Calculated properties

Task: estimate the r²SCAN result for HAlO2 (R3m, rhombohedral).
Answer: unit cell volume (hexagonal axes) 93.76 Å³ and number of formula units Z 3

Task: estimate the PET-OMat (a learned potential that was trained on PBE), at its own relaxed structure and not DFT's result for WCl6 (tungsten chloride) (R-3, rhombohedral).
Answer: volume of the conventional unit cell (hexagonal axes) 711.5 Å³, number of formula units Z 3 and volume per atom 33.88 Å³

Task: estimate the PBE result for Pd3Ag3Sn2 (Pmm2).
Answer: cell volume V 141.8 Å³ and number of formula units Z 1

Q: What does r²SCAN give for Cs3NaTl2F9 (cesium sodium thallium fluoride) (P-3m1, trigonal)?
A: The unit-cell volume (Z = 1) is 284.5 Å³.

Task: estimate the r²SCANh result for rhombohedral Sb (R-3m, rhombohedral).
Answer: unit cell volume (hexagonal axes, 6 atoms) 189.4 Å³

Task: estimate the PBEsol result for the Ta-Nb-Ru compound TaNb4Ru5 (P2/m, monoclinic).
Answer: unit cell volume (10 atoms) 154.5 Å³

Task: estimate the Stillinger-Weber (force field) result for CdZn5Se6 (P-4m2).
Answer: cell volume V 282.6 Å³ and number of atoms in the cell 12

Q: What does PBEsol give for SnGe2SiTe5S3 (P1, triclinic)?
A: The unit cell volume (12 atoms) is 358.5 Å³.

Q: What does LDA give for W2MoSi6 (tungsten molybdenum silicide) (C222, orthorhombic)?
A: The unit-cell volume (Z = 2) is 235.6 Å³.

Q: What does PBE+D3(BJ) give for InTe (indium telluride) (P63/mmc, hexagonal)?
A: The volume of the unit cell (8 atoms) is 283.4 Å³ and the volume per atom is 35.43 Å³.

Task: estimate the r²SCAN result for TaNi9As2 (tantalum nickel arsenide) (P4/mmm, tetragonal).
Answer: unit-cell volume (Z = 1) 138.5 Å³ and volume per atom 11.54 Å³

Q: What does rVV10 give for CrMnSe4 (chromium manganese selenide) (C2/m, monoclinic)?
A: The conventional cell volume (12 atoms) is 252.4 Å³.

Task: estimate the PET-OMat-S (machine-learned potential) result for CaPtSi (calcium platinum silicide) (P4/nmm, tetragonal).
Answer: unit cell volume (6 atoms) 123.8 Å³ and volume per atom 20.63 Å³

Q: What does SevenNet-0 (machine-learned potential) give for PbGe4S3Te2 (I4mm, tetragonal)?
A: The cell volume V is 522.8 Å³ and the number of atoms in the cell is 20.

Q: What does r²SCAN+D3 give for SrN6 (Fddd, orthorhombic)?
A: The cell volume is 822.6 Å³ and the number of atoms in the cell is 56.

Q: What does r²SCAN give for Nb2Fe (P-3m1)?
A: The volume of the unit cell is 94.62 Å³ and the number of atoms in the cell is 6.